[r2SCAN meta-GGA] K2PtS2 in Immm: isochoric molar heat capacity at 50 K = 42.0 J/(mol K), isochoric molar heat capacity at 100 K = 79.5 J/(mol K), isochoric molar heat capacity at 200 K = 108.0 J/(mol K), isochoric molar heat capacity at 298 K = 116.5 J/(mol K), isochoric molar heat capacity at 600 K = 122.5 J/(mol K), isochoric molar heat capacity at 1000 K = 124.0 J/(mol K)
[r2SCAN meta-GGA] Ca2NiSn6 in Amm2: energy above hull (E_hull) = 42 meV/atom, E_coh = 3.53 eV per atom, density of states at the Fermi energy = 0.41 per eV per atom, bare Sommerfeld coefficient = 8.73 mJ/(mol K²), D_calc = 6.01 g cm⁻³, formation energy with SOC = -0.372 eV per atom
[PBEsol+DMFT] trigonal RhIr2Mg6(0001) surface in P-3m1, trigonal, 8.4 Å thick: Sommerfeld coefficient γ = 10.224 mJ/(mol K²)
[PBEsol+DMFT] orthorhombic Ir5Fe in Cmmm, orthorhombic, +2.4% [100] uniaxial strain: Sommerfeld coefficient γ = 26.250 mJ/(mol K²)